Simulation summary

We ran r²SCAN on La2ScNiIr2Sn3 (space group Amm2) and found that its number of 5p electrons per tin atom in filled states is 2.8 and its DOS-weighted average of E − EF over occupied Sn 5p states is -3.06 eV.

When Sr3SiAs4 (space group Pnma) is calculated with r²SCAN+rVV10, the ΔE_hull is 47 meV atom⁻¹, the cohesive energy of the solid is 3.89 eV per atom and the ρ is 4.62 g/cm³.

We ran r²SCAN+rVV10 on In2Ga4O9 (space group C2/m) and found that its net spin moment is 0.00 μ_B/atom.

We ran r²SCAN on ordered Sn0.125Ge0.875 (space group I-42m) and found that its ΔEf is 0.35 eV per atom.

We ran HISS on pseudobrookite-type Al2TiO5 and found that its average volume per atom is 10.0 Å³ per atom.

When HfGeTe4 (space group Cmc21) is calculated with rev-vdW-DF2, the theoretical isolated monolayer bandgap is 0.67 eV.

When Fe7(PO4)6(001) (space group P-1) (top layer O, then FeO) is calculated with r²SCAN+U, the atom-projected moment m of the Fe atoms closest to the surface is 3.78 Bohr magnetons.

When H3SBr (space group R3m) (uniaxially strained by +3% along [1-100], zero transverse strain) is calculated with rVV10, the lowest zone-center optical phonon frequency (negative if imaginary) is 103.8 cm-1.

We ran r²SCAN on AgBr5 (space group P21/m) and found that its r2SCAN gap without SOC is 1.63 eV.

We ran r²SCAN + SOC on hole carriers in SrMgGe (space group Pnma) (remark: The undoped crystal's own electrons and holes change the coefficient by 10 μV/K or more up to 10¹⁹ per cm³ at 600 K and up to 10²⁰ at 900 K, and the second set's often at heavier doping and lower temperature too. Those values, of which some even have their sign reversed, hang on the gap, and on giving electrons and holes the same relaxation time. r2SCAN usually makes a gap too narrow. HSE06 gives these bands a gap of 0.35 eV) and found that its thermoelectric power (TEP) at 600 K with doping of 1e+18 per cubic centimetre is -32 uV/K, its thermoelectric power (TEP) at 600 K with doping of 1e+19 per cubic centimetre is 256 uV/K, its thermoelectric power (TEP) at 600 K with doping of 1e+20 per cubic centimetre is 179 uV/K and its thermoelectric power (TEP) at 600 K with doping of 1e+21 per cubic centimetre is 69 uV/K.

We ran r²SCAN+rVV10 on C16H15ClN2O2S (space group P-1) and found that its ΔE_hull is 194 meV atom⁻¹, its cohesive energy of the solid is 4.99 eV per atom and its ρ is 1.53 g/cm³.

When wolframite-type MgMoO4 (space group P2/c) is calculated with the RPA on formation and cohesion (on r²SCAN's orbitals), the E_f (RPA) is -2.39 eV per atom and the E_coh (RPA) is 5.31 eV per atom. In experiments on MgMoO4 (C2/m), the formation enthalpy is -1401.2 kJ/mol (298 K).